formula	space group	method	result
CaY<sub>3</sub>Ni<sub>8</sub>	R3m	r2SCAN	cell volume V (hexagonal axes, 36 atoms) 540.7 Å³
TaGa<sub>3</sub>	I4/mmm	r2SCAN	cell volume 124.4 Å³; number of formula units Z 2
Pt<sub>3</sub>Tl<sub>7</sub>	Im-3m	r2SCAN	conventional cell volume (40 atoms) 957.4 Å³; volume per atom 23.93 Å³
GaSb<sub>3</sub>As<sub>4</sub>	P-3m1	PBEsol	unit cell volume (Z = 1) 183.4 Å³; volume per atom 22.92 Å³
Ta5Au	C2/m	PBEsol	volume of the unit cell (Z = 2) 210.2 Å³
K2PtCl6-type Rb<sub>2</sub>ZrCl<sub>6</sub>	-	PET-OMat-S (machine-learned potential)	conventional cell volume (Z = 4) 1141 Å³
Zn<sub>3</sub>S<sub>2</sub>Te	R3m	Stillinger-Weber (force field)	unit cell volume (hexagonal axes) 412.0 Å³; number of formula units Z 3
NiCuGa<sub>2</sub>	I-4m2	LDA	unit cell volume (Z = 2) 96.58 Å³
MgHgS<sub>2</sub>	Cm	r2SCAN	cell volume V (16 atoms) 387.8 Å³
Zr2Ir2Sn	P4/mbm	r2SCAN	unit cell volume 190.0 Å³; number of formula units Z 2; volume per atom 19.00 Å³
Mg<sub>6</sub>ZnBe<sub>5</sub>Si<sub>6</sub>O<sub>24</sub>	P1	r2SCAN	unit-cell volume (42 atoms) 450.7 Å³; volume per atom 10.73 Å³
GaSb<sub>15</sub>Br<sub>48</sub>	Cm	HSE06+D3	unit cell volume 4116 Å³; number of atoms in the cell 128